Computed values

NbHgO3 (Pm-3m, #221) by r2SCAN => incompressibility 206 GPa
Zn8TeSe7 (F-43m) by r2SCAN => incompressibility 63 GPa